Simulation summary

We ran a learned potential, on a structure that the potential relaxed and DFT didn't on ScTiAl (I4/mmm) and found that its V_MLIP (MLIP-relaxed geometry, not DFT-relaxed) is 19.83 Å³ per atom, its MLIP formation energy (MLIP-relaxed structure, no DFT relaxation) is -0.238 eV atom⁻¹ and its ML-potential decomposition energy (negative if stable, structure relaxed by the potential and not by DFT) is 108 meV/atom.